Simulation summary

Crystal	Symmetry	Case	Method	Remark	Result	observed
W<sub>2</sub>Zn<sub>3</sub>Ca<sub>3</sub>O<sub>12</sub>	Ia-3d, no. 230	-	HSE06 hybrid DFT	-	calculated E<sub>g</sub> (direct) 4.42 eV	-
Be<sub>3</sub>CdS<sub>4</sub>	R3m, no. 160	-	HSE06 hybrid DFT	-	calculated E<sub>g</sub> (direct) 3.07 eV; calculated band gap including spin-orbit coupling 2.88 eV; density ρ 3.32 g/cm³; signed distance to the hull of all other phases (positive above) 123 meV/atom	-
OsHgO<sub>4</sub>	P2/c, no. 13	-	HSE06 hybrid DFT	-	calculated E<sub>g</sub> (direct) 1.07 eV	-
plutonium(III) phosphate monazite	-	-	r2SCAN meta-GGA	-	calculated E<sub>g</sub> (direct) 0.95 eV; calculated band gap including spin-orbit coupling 0.76 eV	-
Fe<sub>2</sub>Cs<sub>3</sub>Br<sub>9</sub>	P6<sub>3</sub>/mmc, no. 194	-	r2SCAN+U+rVV10	-	calculated E<sub>g</sub> (direct) 1.91 eV	-
BaAg2Se2	C2/c	-	HSE06 hybrid DFT	-	calculated E<sub>g</sub> (direct) 2.01 eV; calculated band gap including spin-orbit coupling 1.93 eV	-
RuAsSe	Pc, no. 7	-	HSE06 hybrid DFT	-	calculated E<sub>g</sub> (direct) 1.85 eV	-
KBS<sub>4</sub>O<sub>12</sub>Cl<sub>4</sub>	Cc, no. 9	-	HSE06 hybrid DFT	-	calculated E<sub>g</sub> (direct) 6.61 eV; calculated band gap including spin-orbit coupling 6.59 eV	-
Zn<sub>2</sub>Ba<sub>2</sub>As<sub>2</sub>O	P6<sub>3</sub>/mmc, no. 194	-	HSE06 hybrid DFT	-	calculated E<sub>g</sub> (direct) 1.21 eV; calculated band gap including spin-orbit coupling 1.12 eV	-
Ag<sub>3</sub>ClF<sub>3</sub>	P-1, no. 2	-	r2SCAN meta-GGA	-	calculated E<sub>g</sub> (direct) 0.47 eV	-
CrBiBO<sub>5</sub>	C2/c, no. 15	-	HSE06 hybrid DFT	-	calculated E<sub>g</sub> (direct) 0.56 eV	-
W<sub>3</sub>SeS<sub>5</sub>	Cmc2<sub>1</sub>, no. 36	-	HSE06+D3	-	calculated E<sub>g</sub> (direct) 1.74 eV; calculated band gap including spin-orbit coupling 1.17 eV; density ρ 8.52 g/cm³; signed distance to the hull of all other phases (positive above) 1 meV/atom	-
ZnSm<sub>2</sub>BaO<sub>5</sub>	Pnma, no. 62	-	HSE06 hybrid DFT	4f levels left out	calculated E<sub>g</sub> (direct) 4.55 eV	-
CaSc2S4	Fd-3m	-	HSE06 hybrid DFT	-	calculated E<sub>g</sub> (direct) 3.06 eV; calculated band gap including spin-orbit coupling 3.04 eV	-
MoMgN<sub>2</sub>	P6<sub>3</sub>/mmc, no. 194	-	r2SCANh	-	calculated E<sub>g</sub> (direct) 2.35 eV; density ρ 6.44 g/cm³; signed distance to the hull of all other phases (positive above) -228 meV/atom	-
Al<sub>2</sub>BaTe<sub>4</sub>	I4/m, no. 87	-	r2SCAN+rVV10	-	calculated E<sub>g</sub> (direct) 2.45 eV; calculated band gap including spin-orbit coupling 1.89 eV	-
Ge2SiO6	Ibam	-	HSE06 hybrid DFT	-	calculated E<sub>g</sub> (direct) 5.94 eV	-
KGeClF<sub>2</sub>	P2<sub>1</sub>/m, no. 11	-	r2SCAN meta-GGA	-	calculated E<sub>g</sub> (direct) 4.12 eV	-
SbAsSe<sub>4</sub>	C2/m, no. 12	-	r2SCAN+rVV10	-	calculated E<sub>g</sub> (direct) 0.37 eV	-
CuPO<sub>3</sub>F (copper monofluorophosphate)	P-1, no. 2	-	HSE06 hybrid DFT	-	calculated E<sub>g</sub> (direct) 3.95 eV	-
LiGaSe<sub>2</sub> (LGSe)	Pna2<sub>1</sub>, no. 33	-	vdW-DF3-opt2	-	calculated E<sub>g</sub> (direct) 2.00 eV	band gap = 3.65 eV (single crystal, 298 K)
ordered Cs<sub>0.75</sub>Na<sub>0.25</sub>O<sub>2</sub>	I-42m, no. 121	-	HSE06 hybrid DFT	-	calculated E<sub>g</sub> (direct) 2.55 eV	-
MnPtO4	P21/c	-	HSE06 hybrid DFT	-	calculated E<sub>g</sub> (direct) 1.78 eV; calculated band gap including spin-orbit coupling 1.41 eV	-
CdRb<sub>2</sub>O<sub>2</sub>	Pbcn, no. 60	-	HSE06 hybrid DFT	-	calculated E<sub>g</sub> (direct) 2.76 eV; calculated band gap including spin-orbit coupling 2.75 eV	-
AlKCs<sub>2</sub>H<sub>6</sub>	Fm-3m, no. 225	-	HSE06 hybrid DFT	-	calculated E<sub>g</sub> (direct) 4.38 eV; calculated band gap including spin-orbit coupling 3.95 eV	-
RuOs2Te6	Pbca	-	HSE06 hybrid DFT	-	calculated E<sub>g</sub> (direct) 0.48 eV; calculated band gap including spin-orbit coupling 0.34 eV	-
RuAs4	P-1	-	HSE06 hybrid DFT	-	calculated E<sub>g</sub> (direct) 1.43 eV; calculated band gap including spin-orbit coupling 1.17 eV	-
InAgPoSe	I2<sub>1</sub>2<sub>1</sub>2<sub>1</sub>, no. 24	-	HSE06 hybrid DFT	-	calculated E<sub>g</sub> (direct) 0.46 eV; calculated band gap including spin-orbit coupling 0.00 eV	-
MgBa<sub>4</sub>Si<sub>2</sub>N<sub>6</sub>	Fddd, no. 70	-	HSE06 hybrid DFT	-	calculated E<sub>g</sub> (direct) 2.72 eV; calculated band gap including spin-orbit coupling 2.55 eV	-
orthorhombic RbAgNpS3	No. 63	-	HSE06 hybrid DFT	-	calculated E<sub>g</sub> (direct) 2.02 eV	-
LiYF4	I41/a	on the r2SCAN structure	HSE06 with spin-orbit coupling	-	calculated E<sub>g</sub> (direct) 10.33 eV	band gap = 10.0 eV (scheelite)
Ba4TcO6	P4/mmm	-	HSE06 hybrid DFT	-	calculated E<sub>g</sub> (direct) 2.59 eV; calculated band gap including spin-orbit coupling 2.43 eV	-